{"compound": "GeSc2Se4", "space_group": "No. 12", "method": "DFT-LDA", "calculated min. direct gap [eV]": 0.877}
{"compound": "ordered Hf0.75Zr0.25O2", "space_group": "No. 111", "method": "HSE", "calculated min. direct gap [eV]": 6.200}